Computed values

* YNbO₂(SeO₃)₂ (space group Cmce, no. 64), Ga incorporated on the Se sublattice: r2SCAN, against HSE06's band edges defect emission peak energy 2.80 eV, classical energy barrier to non-radiative capture at the defect 3.44 eV